First-principles data

When non-crystalline Al–Sn–In–Ga–O (12.8 at.% Al, 12 at.% Sn, 7.5 at.% In, 5.3 at.% Ga and 62.4 at.% O) is calculated with r2SCAN+rVV10 (remark: a learned potential made the glass), the harmonic heat capacity (100 K) is 0.173 J/(g K), the harmonic heat capacity (150 K) is 0.267 J/(g K), the harmonic heat capacity (200 K) is 0.345 J/(g K), the harmonic heat capacity (250 K) is 0.405 J/(g K), the harmonic heat capacity (300 K) is 0.451 J/(g K) and the harmonic heat capacity (400 K) is 0.511 J/(g K). We ran r2SCAN meta-GGA on monoclinic Cu2SiS3 (300 K) and found that its cubic forces at classical thermal displacements percent of harmonic is 20, its four phonon percent of heat carrying phonons scattering is 13 and its tunnelling percent of conductivity is 3.